{"formula": "SnIrSe", "sg": "P21/c", "xc": "r²SCAN", "convex hull distance ΔE_hull [meV per atom]": 11, "E_coh per atom [eV atom⁻¹]": 4.76, "density [g/cm³]": 10.59, "formation energy with SOC [eV atom⁻¹]": -0.445}
{"formula": "rhombohedral Na₃PuRh₃S₈", "sg": "R3̄m", "xc": "r²SCAN", "minimum Rh–S interatomic distance [Å]": 2.39, "minimum Pu–S interatomic distance [Å]": 2.66, "minimum Na–S interatomic distance [Å]": 2.87}